[hybrid DFT (HSE06)] amorphous Hf₂Si₂N₂O₅, electrons trapped by the film itself, averaged over sites (remark: this method failed its lab check in oxides; a learned potential made the glass): effective correlation energy U for charge state -1 = 0.36 eV
[hybrid DFT (HSE06)] amorphous Si₄N₂O₅, Te-on-Si substitution, averaged over sites (remark: this method failed its lab check in oxides; a learned potential made the glass; HSE06 spreads holes too much in silica; only 3 of 6 sites gave a value): effective correlation energy U for charge state +1 = 0.81 eV, effective correlation energy U for charge state 0 = 3.65 eV
[hybrid DFT (HSE06)] amorphous Ta₂O₅, N-on-O substitution, averaged over sites (remark: this method failed its lab check; a learned potential made the glass): effective correlation energy U for charge state 0 = -0.48 eV
[hybrid DFT (HSE06)] amorphous AlN, Ag in an interstitial position, averaged over sites (remark: this method failed its lab check in oxides; a learned potential made the glass; only 2 of 6 sites gave a value): effective correlation energy U for charge state +2 = 0.26 eV